Task: estimate the SevenNet-0 (machine-learned potential) result for TiNbAu (P4/nmm).
Answer: Hill-averaged shear modulus GH 23.65 GPa, Young's modulus E in the Hill approximation 67.42 GPa, C11 165.4 GPa, C12 140.9 GPa, C13 137.3 GPa and C33 206.0 GPa

Q: What does LDA give for Rb2K4SbBi (P-6m2)?
A: The Hill-averaged shear modulus GH is 6.07 GPa, the Young's modulus E in the Hill approximation is 15.97 GPa, the C11 is 26.00 GPa, the C12 is 15.09 GPa and the C13 is 3.55 GPa.

Q: What does PET-MAD-S 1.6 (machine-learned potential) give for HfMoGe2 (R-3m)?
A: The Hill-averaged shear modulus GH is 46.25 GPa, the Young's modulus E in the Hill approximation is 125.1 GPa, the C11 is 193.9 GPa, the C12 is 91.17 GPa, the C13 is 132.9 GPa and the C33 is 171.7 GPa.

Q: What does SevenNet-l3i5 (machine-learned potential) give for Sr2HfPt4Ga3 (P-4m2)?
A: The Hill-averaged shear modulus GH is 19.40 GPa, the Young's modulus E in the Hill approximation is 54.61 GPa, the C11 is 114.9 GPa, the C12 is 76.62 GPa, the C13 is 94.13 GPa and the C33 is 145.0 GPa.

Task: estimate the r2SCAN result for Ti2Fe2Rh2InAl (P-4m2).
Answer: Hill-averaged shear modulus GH 116.1 GPa, Young's modulus E in the Hill approximation 292.4 GPa, C11 355.7 GPa, C12 116.6 GPa, C13 132.7 GPa and C33 344.3 GPa

Q: What does PET-OMat-S (machine-learned potential) give for CdSn4Se5 (R-3m)?
A: The Hill-averaged shear modulus GH is 15.34 GPa, the Young's modulus E in the Hill approximation is 41.69 GPa, the C11 is 67.19 GPa, the C12 is 39.82 GPa, the C13 is 40.10 GPa and the C33 is 67.37 GPa.

Q: What does PBEsol give for Na2In3Br2Cl3 (Cm)?
A: The Hill-averaged shear modulus GH is 6.22 GPa, the Young's modulus E in the Hill approximation is 16.84 GPa, the frequency of the highest optical mode at Γ in the computed cell is 191.0 cm-1, the enthalpy of mixing ΔH_mix from the C2/m end members Na2In3Br5 and Na2In3Cl5 is 3.695 meV per atom, the Poisson's ratio (Hill) is 0.353 and the polycrystalline longitudinal elastic wave velocity vl is 2.679 km s⁻¹.

Task: estimate the AM05 result for YGaF6 (Fm-3m).
Answer: Hill-averaged shear modulus GH 35.72 GPa, Young's modulus E in the Hill approximation 94.49 GPa, C11 231.3 GPa, C12 17.65 GPa and C44 13.43 GPa